{"compound": "La₆BiAs₃P₂", "space_group": "C2/m", "method": "r²SCAN+rVV10", "Re ε_r at 633 nm wavelength": 7.9, "imaginary part of the dielectric function at 633 nm": 8.2}
{"compound": "Ca₂In₆Sn", "space_group": "P3̄m1", "method": "r²SCAN", "Re ε_r at 633 nm wavelength": -13, "imaginary part of the dielectric function at 633 nm": 21}
{"compound": "Hf₃ZrAl₈", "space_group": "P3m1", "method": "r²SCAN", "Re ε_r at 633 nm wavelength": 5.0, "imaginary part of the dielectric function at 633 nm": 26}
{"compound": "BiIn₂SnSe₄", "space_group": "P2/m", "method": "r²SCAN+rVV10", "Re ε_r at 633 nm wavelength": -0.02, "imaginary part of the dielectric function at 633 nm": 25}
{"compound": "Sr₂AgIn₄Al₃", "space_group": "P4̄m2", "method": "r²SCAN", "Re ε_r at 633 nm wavelength": 3.4, "imaginary part of the dielectric function at 633 nm": 26}
{"compound": "Tb₃Cu₄Si₄", "space_group": "Immm", "method": "r²SCAN", "Re ε_r at 633 nm wavelength": 5.2, "imaginary part of the dielectric function at 633 nm": 19}
{"compound": "Sn5AsTe4", "space_group": "I4/mmm", "method": "r²SCAN+rVV10", "Re ε_r at 633 nm wavelength": -29, "imaginary part of the dielectric function at 633 nm": 49}
{"compound": "Rh₃SnBi₂", "space_group": "Cmcm", "method": "r²SCAN", "Re ε_r at 633 nm wavelength": -6.2, "imaginary part of the dielectric function at 633 nm": 13}
{"compound": "Ba₂BiPtO₆", "space_group": "Fm3̄m", "method": "r²SCAN", "Re ε_r at 633 nm wavelength": 5.9, "imaginary part of the dielectric function at 633 nm": 2.3}
{"compound": "Pd2Pt3Ga", "space_group": "C2/m", "method": "r²SCAN", "Re ε_r at 633 nm wavelength": -14, "imaginary part of the dielectric function at 633 nm": 22}
{"compound": "SrNbO₃", "space_group": "R3̄c", "method": "r²SCAN", "Re ε_r at 633 nm wavelength": -1.4, "imaginary part of the dielectric function at 633 nm": 0.43}
{"compound": "SrPt₂GaSn", "space_group": "P2₁/m", "method": "r²SCAN", "Re ε_r at 633 nm wavelength": -9.9, "imaginary part of the dielectric function at 633 nm": 17}
{"compound": "VSn₂", "space_group": "Fddd", "method": "r²SCAN", "Re ε_r at 633 nm wavelength": 8.3, "imaginary part of the dielectric function at 633 nm": 26}
{"compound": "HfTaN2", "space_group": "Pbcm", "method": "r²SCAN", "Re ε_r at 633 nm wavelength": 8.2, "imaginary part of the dielectric function at 633 nm": 7.5}
{"compound": "shandite-type Ni₃Pb₂Se₂", "space_group": "R3̄m", "method": "r²SCAN", "Re ε_r at 633 nm wavelength": 6.7, "imaginary part of the dielectric function at 633 nm": 19}
{"compound": "Ca₄SiP", "space_group": "I4₁/amd", "method": "r²SCAN", "Re ε_r at 633 nm wavelength": 7.6, "imaginary part of the dielectric function at 633 nm": 3.9}
{"compound": "Ca2Ga5Sn", "space_group": "Cmcm", "method": "r²SCAN", "Re ε_r at 633 nm wavelength": 0.13, "imaginary part of the dielectric function at 633 nm": 29}
{"compound": "Sc₄ZrIr₅", "space_group": "P4/mmm", "method": "r²SCAN", "Re ε_r at 633 nm wavelength": -6.1, "imaginary part of the dielectric function at 633 nm": 14}
{"compound": "Mg6PdSn2", "space_group": "P-62m", "method": "r²SCAN", "Re ε_r at 633 nm wavelength": -7.8, "imaginary part of the dielectric function at 633 nm": 38}
{"compound": "YZr₂Zn₃", "space_group": "P4/mmm", "method": "r²SCAN", "Re ε_r at 633 nm wavelength": 6.6, "imaginary part of the dielectric function at 633 nm": 23}
{"compound": "Ti₄CoCu", "space_group": "P4/mmm", "method": "r²SCAN", "Re ε_r at 633 nm wavelength": 1.1, "imaginary part of the dielectric function at 633 nm": 29}
{"compound": "RuRh₂PtGa₄", "space_group": "R3̄m", "method": "r²SCAN", "Re ε_r at 633 nm wavelength": 1.8, "imaginary part of the dielectric function at 633 nm": 23}
{"compound": "PdGa₃", "space_group": "Pnma", "method": "r²SCAN", "Re ε_r at 633 nm wavelength": -12, "imaginary part of the dielectric function at 633 nm": 34}
{"compound": "Ti₅AlSb₂", "space_group": "I4/mcm", "method": "r²SCAN", "Re ε_r at 633 nm wavelength": 0.55, "imaginary part of the dielectric function at 633 nm": 16}